First-principles data

Within r2SCAN meta-GGA, CaO₄Rb₂Sn (space group I4̄) is found to have a calcium electric field gradient (V_zz) of 3.14 ×10²¹ V/m², a Ca quadrupolar asymmetry parameter η_Q of 0.00, a magnitude of the Ca quadrupole coupling constant of 3.10 MHz, a highest Ca NQR frequency of 0.664 MHz, a tin electric field gradient (V_zz) of 5.82 ×10²¹ V/m² and a Sn quadrupolar asymmetry parameter η_Q of 0.00. Within r2SCAN+U, F₆NiTc (space group R3̄) is found to have a nickel electric field gradient (V_zz) of -0.195 ×10²¹ V/m², a Ni quadrupolar asymmetry parameter η_Q of 0.00, a magnitude of the Ni quadrupole coupling constant of 0.765 MHz, a highest Ni NQR frequency of 0.382 MHz, a technetium electric field gradient (V_zz) of -0.69 ×10²¹ V/m² and a Tc quadrupolar asymmetry parameter η_Q of 0.00. Ba3Au3In (space group C2/m) was studied in r2SCAN meta-GGA, where its indium electric field gradient (V_zz) equals -6.52 ×10²¹ V/m², its In quadrupolar asymmetry parameter η_Q equals 0.49, its magnitude of the In quadrupole coupling constant equals 122 MHz and its highest In NQR frequency equals 19.9 MHz. Within r2SCAN meta-GGA, CaCu2Ga5 (space group Immm) is found to have a calcium electric field gradient (V_zz) of 1.45 ×10²¹ V/m², a Ca quadrupolar asymmetry parameter η_Q of 0.32, a magnitude of the Ca quadrupole coupling constant of 1.43 MHz, a highest Ca NQR frequency of 0.303 MHz, a copper electric field gradient (V_zz) of 1.36 ×10²¹ V/m² and a Cu quadrupolar asymmetry parameter η_Q of 0.50. Mg2NbRh5B2 (space group P4/mbm) was studied in r2SCAN meta-GGA, where its magnesium electric field gradient (V_zz) equals -0.15 ×10²¹ V/m², its Mg quadrupolar asymmetry parameter η_Q equals 0.20, its magnitude of the Mg quadrupole coupling constant equals 0.703 MHz, its highest Mg NQR frequency equals 0.209 MHz, its niobium electric field gradient (V_zz) equals -6.61 ×10²¹ V/m² and its Nb quadrupolar asymmetry parameter η_Q equals 0.00. CeCoIn₅ (space group P4/mmm) was studied in r2SCAN meta-GGA, where its cobalt electric field gradient (V_zz) equals 0.61 ×10²¹ V/m², its Co quadrupolar asymmetry parameter η_Q equals 0.00, its magnitude of the Co quadrupole coupling constant equals 6.14 MHz and its highest Co NQR frequency equals 1.32 MHz. CuFO₃Ta (space group P1̄) was studied in r2SCAN+U, where its copper electric field gradient (V_zz) equals -14.3 ×10²¹ V/m², its Cu quadrupolar asymmetry parameter η_Q equals 0.10, its magnitude of the Cu quadrupole coupling constant equals 76.1 MHz, its highest Cu NQR frequency equals 38.1 MHz, its tantalum electric field gradient (V_zz) equals 13.9 ×10²¹ V/m² and its Ta quadrupolar asymmetry parameter η_Q equals 0.32. WMoRh (space group I4mm) was studied in r2SCAN meta-GGA, where its rhodium electric field gradient (V_zz) equals -1.86 ×10²¹ V/m² and its Rh quadrupolar asymmetry parameter η_Q equals 0.00. AlCu₃La₂ (space group P6₃/mmc) was studied in r2SCAN meta-GGA, where its lanthanum electric field gradient (V_zz) equals -0.06 ×10²¹ V/m², its La quadrupolar asymmetry parameter η_Q equals 0.00, its magnitude of the La quadrupole coupling constant equals 0.323 MHz, its highest La NQR frequency equals 0.069 MHz, its copper electric field gradient (V_zz) equals -0.95 ×10²¹ V/m² and its Cu quadrupolar asymmetry parameter η_Q equals 0.37. Within r2SCAN+U+rVV10, Cl₆CoMnTl (space group P1) is found to have a thallium electric field gradient (V_zz) of -6.32 ×10²¹ V/m², a Tl quadrupolar asymmetry parameter η_Q of 0.51, a cobalt electric field gradient (V_zz) of 7.88 ×10²¹ V/m², a Co quadrupolar asymmetry parameter η_Q of 0.63, a magnitude of the Co quadrupole coupling constant of 80.1 MHz and a highest Co NQR frequency of 16.4 MHz. CoSi₂Sm (space group Cmcm) was studied in r2SCAN meta-GGA, where its cobalt electric field gradient (V_zz) equals -0.60 ×10²¹ V/m², its Co quadrupolar asymmetry parameter η_Q equals 0.55, its magnitude of the Co quadrupole coupling constant equals 6.13 MHz and its highest Co NQR frequency equals 1.27 MHz. Within r2SCAN meta-GGA, Al₂NbTi₃ (space group P3̄m1) is found to have a niobium electric field gradient (V_zz) of 4.05 ×10²¹ V/m², a Nb quadrupolar asymmetry parameter η_Q of 0.00, a magnitude of the Nb quadrupole coupling constant of 31.3 MHz, a highest Nb NQR frequency of 5.22 MHz, an aluminum electric field gradient (V_zz) of 0.71 ×10²¹ V/m² and an Al quadrupolar asymmetry parameter η_Q of 0.00. Within r2SCAN meta-GGA, O₅SeZr (space group C2/c) is found to have a zirconium electric field gradient (V_zz) of -29.1 ×10²¹ V/m², a Zr quadrupolar asymmetry parameter η_Q of 0.08, a magnitude of the Zr quadrupole coupling constant of 124 MHz, a highest Zr NQR frequency of 37.1 MHz, a selenium electric field gradient (V_zz) of 2.21 ×10²¹ V/m² and a Se quadrupolar asymmetry parameter η_Q of 0.97. Within r2SCAN meta-GGA, Sc4Mg5Hf (space group P4/mmm) is found to have a hafnium electric field gradient (V_zz) of 4.20 ×10²¹ V/m², a Hf quadrupolar asymmetry parameter η_Q of 0.00, a magnitude of the Hf quadrupole coupling constant of 342 MHz and a highest Hf NQR frequency of 73.3 MHz. SrFeIrO6 (space group P312) was studied in r2SCAN+U, where its oxygen electric field gradient (V_zz) equals 6.35 ×10²¹ V/m², its O quadrupolar asymmetry parameter η_Q equals 0.20, its magnitude of the O quadrupole coupling constant equals 3.93 MHz and its highest O NQR frequency equals 1.17 MHz. AcClCrO₄ (space group C2/m) was studied in r2SCAN meta-GGA, where its chromium electric field gradient (V_zz) equals 3.11 ×10²¹ V/m², its Cr quadrupolar asymmetry parameter η_Q equals 0.25, its magnitude of the Cr quadrupole coupling constant equals 11.3 MHz, its highest Cr NQR frequency equals 5.70 MHz, its actinium electric field gradient (V_zz) equals -2.58 ×10²¹ V/m² and its Ac quadrupolar asymmetry parameter η_Q equals 0.23.